DFT results

BaCrB3O7 (space group Cmme) by PBE+U → cell volume (Z = 4) 471.8 Å³